DFT results

Task: estimate the HSE06 + SOC result for electrons in Ba7Pd(BO3)6 (R-3) (remark: The electrons are so heavy that they may hop rather than move in bands, which the calculation assumes).
Answer: maximum PF/τ at room temperature 0.41 ×10¹⁰ W/(m K² s), maximum PF/τ at 600 K 0.23 ×10¹⁰ W/(m K² s) and maximum PF/τ at 900 K 0.16 ×10¹⁰ W/(m K² s)

Task: estimate the r2SCAN + SOC result for holes in BiSc3(BO3)4 (R32).
Answer: S at carrier concentration 1e+18 cm⁻³ and T = 600 K 754 uV/K, S at carrier concentration 1e+19 cm⁻³ and T = 600 K 555 uV/K, S at carrier concentration 1e+20 cm⁻³ and T = 600 K 357 uV/K and S at carrier concentration 1e+21 cm⁻³ and T = 600 K 160 uV/K